Simulation summary

Y2Ni2Ga (space group Immm) was studied in PBEsol, where its E_form equals -0.6 eV atom⁻¹.
Within r²SCAN+rVV10, SnIn4CaS8 (space group No. 160) is found to have an E_form of -0.9 eV atom⁻¹.